Computed values

We ran r2SCAN+rVV10 with HSE06 band edges on the point defect Si_S in Ac3Si2S8I [C2/c] (8f site, fractional coordinates 0.22, 0.43, 0.41) (remark: further charges may be stable) and found that its transition level above valence band (+4/+2) is 1.08 eV, its transition level below conduction band (+4/+2) is 2.93 eV, its transition level above valence band (+2/+1) is 1.34 eV, its transition level below conduction band (+2/+1) is 2.67 eV, its transition level above valence band (+1/0) is 1.57 eV and its transition level below conduction band (+1/0) is 2.43 eV.